First-principles data

With DFT (r2SCAN), we obtain for ordered BaGa$_{1.5}$Al$_{0.5}$ in Fmmm a PDOS(E$_F$) of barium 5d orbitals per eV per atom of Ba of 0.56, a PDOS(E$_F$) of gallium 4s orbitals per eV per atom of Ga of 0.005, a PDOS(E$_F$) of gallium 4p orbitals per eV per atom of Ga of 0.57 and a PDOS(E$_F$) of aluminum 3p orbitals per eV per atom of Al of 0.54.
Calculations on LuCoGe$_2$ in Cmcm with DFT (r2SCAN) yield a PDOS(E$_F$) of lutetium 5d orbitals per eV per atom of Lu of 0.41, a PDOS(E$_F$) of lutetium 4f orbitals per eV per atom of Lu of 0.002, a PDOS(E$_F$) of cobalt 3d orbitals per eV per atom of Co of 0.67, a PDOS(E$_F$) of germanium 4s orbitals per eV per atom of Ge of 0.032 and a PDOS(E$_F$) of germanium 4p orbitals per eV per atom of Ge of 0.19.
With r²SCAN+rVV10, we obtain for SrCaAgTe3 in Cmcm a PDOS(E$_F$) of silver 4d orbitals per eV per atom of Ag of 0.26, a PDOS(E$_F$) of strontium 4d orbitals per eV per atom of Sr of 0.13, a PDOS(E$_F$) of calcium 3d orbitals per eV per atom of Ca of 0.15, a PDOS(E$_F$) of tellurium 5s orbitals per eV per atom of Te of 0.006 and a PDOS(E$_F$) of tellurium 5p orbitals per eV per atom of Te of 0.86.
Calculations on NaUZrSe$_4$ in Imma with r²SCAN+rVV10 yield a PDOS(E$_F$) of uranium 6d orbitals per eV per atom of U of 0.085, a PDOS(E$_F$) of uranium 5f orbitals per eV per atom of U of 0.89, a PDOS(E$_F$) of zirconium 4d orbitals per eV per atom of Zr of 0.52 and a PDOS(E$_F$) of selenium 4p orbitals per eV per atom of Se of 0.049.
With DFT (r2SCAN), we obtain for CrFePd$_4$ in P4/mmm a PDOS(E$_F$) of chromium 3d orbitals per eV per atom of Cr of 1.05, a PDOS(E$_F$) of iron 3d orbitals per eV per atom of Fe of 0.89 and a PDOS(E$_F$) of palladium 4d orbitals per eV per atom of Pd of 0.45.
Calculations on Li2As in P-62c with DFT (r2SCAN) yield a PDOS(E$_F$) of arsenic 4s orbitals per eV per atom of As of 0.005 and a PDOS(E$_F$) of arsenic 4p orbitals per eV per atom of As of 0.47.
With DFT (r2SCAN), we obtain for Ti8VSn2 in Immm a PDOS(E$_F$) of titanium 3d orbitals per eV per atom of Ti of 0.82, a PDOS(E$_F$) of vanadium 3d orbitals per eV per atom of V of 0.36, a PDOS(E$_F$) of tin 5s orbitals per eV per atom of Sn of 0.007 and a PDOS(E$_F$) of tin 5p orbitals per eV per atom of Sn of 0.11.
With DFT (r2SCAN), we obtain for BaAg$_6$Sn$_6$ in Immm a PDOS(E$_F$) of barium 5d orbitals per eV per atom of Ba of 0.37, a PDOS(E$_F$) of silver 4d orbitals per eV per atom of Ag of 0.051, a PDOS(E$_F$) of tin 5s orbitals per eV per atom of Sn of 0.088 and a PDOS(E$_F$) of tin 5p orbitals per eV per atom of Sn of 0.39.
Calculations on Ce$_3$Cu$_4$Sn$_4$ in Immm with DFT (r2SCAN) yield a PDOS(E$_F$) of cerium 5d orbitals per eV per atom of Ce of 0.35, a PDOS(E$_F$) of cerium 4f orbitals per eV per atom of Ce of 0.59, a PDOS(E$_F$) of copper 3d orbitals per eV per atom of Cu of 0.067, a PDOS(E$_F$) of tin 5s orbitals per eV per atom of Sn of 0.010 and a PDOS(E$_F$) of tin 5p orbitals per eV per atom of Sn of 0.19.
With DFT (r2SCAN), we obtain for Zr$_{21}$S$_8$ in I4/m a PDOS(E$_F$) of zirconium 4d orbitals per eV per atom of Zr of 0.86 and a PDOS(E$_F$) of sulfur 3p orbitals per eV per atom of S of 0.068.
With DFT (r2SCAN), we obtain for Y$_2$ScIn$_3$ in P4/mmm a PDOS(E$_F$) of yttrium 4d orbitals per eV per atom of Y of 0.69, a PDOS(E$_F$) of scandium 3d orbitals per eV per atom of Sc of 0.88, a PDOS(E$_F$) of indium 5s orbitals per eV per atom of In of 0.059 and a PDOS(E$_F$) of indium 5p orbitals per eV per atom of In of 0.18.
Calculations on SrMgCu10 in Pmmm with DFT (r2SCAN) yield a PDOS(E$_F$) of strontium 4d orbitals per eV per atom of Sr of 0.42 and a PDOS(E$_F$) of copper 3d orbitals per eV per atom of Cu of 0.083.
Calculations on Ag$_4$Au$_3$In in C2/m with DFT (r2SCAN) yield a PDOS(E$_F$) of silver 4d orbitals per eV per atom of Ag of 0.038, a PDOS(E$_F$) of gold 5d orbitals per eV per atom of Au of 0.087, a PDOS(E$_F$) of indium 5s orbitals per eV per atom of In of 0.16 and a PDOS(E$_F$) of indium 5p orbitals per eV per atom of In of 0.34.
Calculations on NbFeGe in P4/nmm with DFT (r2SCAN) yield a PDOS(E$_F$) of niobium 4d orbitals per eV per atom of Nb of 0.71, a PDOS(E$_F$) of iron 3d orbitals per eV per atom of Fe of 0.36, a PDOS(E$_F$) of germanium 4s orbitals per eV per atom of Ge of 0.006 and a PDOS(E$_F$) of germanium 4p orbitals per eV per atom of Ge of 0.080.
With DFT (r2SCAN), we obtain for LaScPd$_2$Zn$_2$ in P$\bar{3}$m1 a PDOS(E$_F$) of lanthanum 5d orbitals per eV per atom of La of 1.14, a PDOS(E$_F$) of lanthanum 4f orbitals per eV per atom of La of 0.15, a PDOS(E$_F$) of scandium 3d orbitals per eV per atom of Sc of 1.43, a PDOS(E$_F$) of palladium 4d orbitals per eV per atom of Pd of 0.15 and a PDOS(E$_F$) of zinc 3d orbitals per eV per atom of Zn of 0.008.
Calculations on YPt$_4$Au$_8$ in I4/mmm with DFT (r2SCAN) yield a PDOS(E$_F$) of yttrium 4d orbitals per eV per atom of Y of 0.21, a PDOS(E$_F$) of platinum 5d orbitals per eV per atom of Pt of 0.52 and a PDOS(E$_F$) of gold 5d orbitals per eV per atom of Au of 0.13.
With r²SCAN+U, we obtain for Tl2Fe2O7 in R-3m a PDOS(E$_F$) of thallium 6s orbitals per eV per atom of Tl of 0.011, a PDOS(E$_F$) of thallium 6p orbitals per eV per atom of Tl of 0.005, a PDOS(E$_F$) of iron 3d orbitals per eV per atom of Fe of 0.15 and a PDOS(E$_F$) of oxygen 2p orbitals per eV per atom of O of 0.14.
With DFT (r2SCAN), we obtain for ScRh$_6$Al$_5$ in Cmmm a PDOS(E$_F$) of scandium 3d orbitals per eV per atom of Sc of 0.19, a PDOS(E$_F$) of rhodium 4d orbitals per eV per atom of Rh of 0.27 and a PDOS(E$_F$) of aluminum 3p orbitals per eV per atom of Al of 0.14.
Calculations on Sc$_2$NiAl$_4$Si$_2$ in I4/mmm with DFT (r2SCAN) yield a PDOS(E$_F$) of scandium 3d orbitals per eV per atom of Sc of 0.67, a PDOS(E$_F$) of nickel 3d orbitals per eV per atom of Ni of 0.18, a PDOS(E$_F$) of aluminum 3p orbitals per eV per atom of Al of 0.14 and a PDOS(E$_F$) of silicon 3p orbitals per eV per atom of Si of 0.20.
Calculations on ScNiAs in Pnma with DFT (r2SCAN) yield a PDOS(E$_F$) of scandium 3d orbitals per eV per atom of Sc of 0.080, a PDOS(E$_F$) of nickel 3d orbitals per eV per atom of Ni of 0.045, a PDOS(E$_F$) of arsenic 4s orbitals per eV per atom of As of 0.001 and a PDOS(E$_F$) of arsenic 4p orbitals per eV per atom of As of 0.010.
Calculations on Cu$_6$ZnSi in P$\bar{6}$m2 with DFT (r2SCAN) yield a PDOS(E$_F$) of copper 3d orbitals per eV per atom of Cu of 0.097, a PDOS(E$_F$) of zinc 3d orbitals per eV per atom of Zn of 0.006 and a PDOS(E$_F$) of silicon 3p orbitals per eV per atom of Si of 0.38.
With DFT (r2SCAN), we obtain for Y$_2$MnAlC in P4/mmm a PDOS(E$_F$) of yttrium 4d orbitals per eV per atom of Y of 0.46, a PDOS(E$_F$) of manganese 3d orbitals per eV per atom of Mn of 0.38, a PDOS(E$_F$) of aluminum 3p orbitals per eV per atom of Al of 0.34 and a PDOS(E$_F$) of carbon 2p orbitals per eV per atom of C of 0.11.
With DFT (r2SCAN), we obtain for Cu10Al3 in P63/m a PDOS(E$_F$) of copper 3d orbitals per eV per atom of Cu of 0.11 and a PDOS(E$_F$) of aluminum 3p orbitals per eV per atom of Al of 0.45.
Calculations on ScPtZn$_{11}$ in C2/m with DFT (r2SCAN) yield a PDOS(E$_F$) of scandium 3d orbitals per eV per atom of Sc of 1.28, a PDOS(E$_F$) of platinum 5d orbitals per eV per atom of Pt of 0.29 and a PDOS(E$_F$) of zinc 3d orbitals per eV per atom of Zn of 0.009.
Calculations on BaAgAu3 in Cmcm with DFT (r2SCAN) yield a PDOS(E$_F$) of barium 5d orbitals per eV per atom of Ba of 0.18, a PDOS(E$_F$) of silver 4d orbitals per eV per atom of Ag of 0.026 and a PDOS(E$_F$) of gold 5d orbitals per eV per atom of Au of 0.030.
With DFT (r2SCAN), we obtain for Al$_{2}$Cu$_{4}$CrTi in P4/mmm, #123 a PDOS(E$_F$) of titanium 3d orbitals per eV per atom of Ti of 0.77, a PDOS(E$_F$) of chromium 3d orbitals per eV per atom of Cr of 0.61, a PDOS(E$_F$) of copper 3d orbitals per eV per atom of Cu of 0.090 and a PDOS(E$_F$) of aluminum 3p orbitals per eV per atom of Al of 0.29.
Calculations on Ta$_4$Nb$_2$Fe$_7$ in R$\bar{3}$m with DFT (r2SCAN) yield a PDOS(E$_F$) of tantalum 5d orbitals per eV per atom of Ta of 0.67, a PDOS(E$_F$) of niobium 4d orbitals per eV per atom of Nb of 1.23 and a PDOS(E$_F$) of iron 3d orbitals per eV per atom of Fe of 0.58.
With DFT (r2SCAN), we obtain for Cr$_3$Pd$_{12}$Al in P4/mmm a PDOS(E$_F$) of chromium 3d orbitals per eV per atom of Cr of 1.60, a PDOS(E$_F$) of palladium 4d orbitals per eV per atom of Pd of 1.02 and a PDOS(E$_F$) of aluminum 3p orbitals per eV per atom of Al of 0.18.
With DFT (r2SCAN), we obtain for Hf4ZnIn2 in Cmmm a PDOS(E$_F$) of hafnium 5d orbitals per eV per atom of Hf of 0.70, a PDOS(E$_F$) of zinc 3d orbitals per eV per atom of Zn of 0.014, a PDOS(E$_F$) of indium 5s orbitals per eV per atom of In of 0.057 and a PDOS(E$_F$) of indium 5p orbitals per eV per atom of In of 0.38.
With DFT (r2SCAN), we obtain for SmRhIn$_2$ in Cmcm a PDOS(E$_F$) of samarium 5d orbitals per eV per atom of Sm of 0.73, a PDOS(E$_F$) of rhodium 4d orbitals per eV per atom of Rh of 0.37, a PDOS(E$_F$) of indium 5s orbitals per eV per atom of In of 0.052 and a PDOS(E$_F$) of indium 5p orbitals per eV per atom of In of 0.38.
Calculations on LaYAg$_2$Bi$_4$ in P4mm with r²SCAN+rVV10 yield a PDOS(E$_F$) of lanthanum 5d orbitals per eV per atom of La of 0.30, a PDOS(E$_F$) of lanthanum 4f orbitals per eV per atom of La of 0.14, a PDOS(E$_F$) of yttrium 4d orbitals per eV per atom of Y of 0.32, a PDOS(E$_F$) of silver 4d orbitals per eV per atom of Ag of 0.058, a PDOS(E$_F$) of bismuth 6s orbitals per eV per atom of Bi of 0.025 and a PDOS(E$_F$) of bismuth 6p orbitals per eV per atom of Bi of 0.50.
Calculations on LaPd6Au5 in Immm with DFT (r2SCAN) yield a PDOS(E$_F$) of lanthanum 5d orbitals per eV per atom of La of 0.27, a PDOS(E$_F$) of lanthanum 4f orbitals per eV per atom of La of 0.015, a PDOS(E$_F$) of palladium 4d orbitals per eV per atom of Pd of 0.17 and a PDOS(E$_F$) of gold 5d orbitals per eV per atom of Au of 0.080.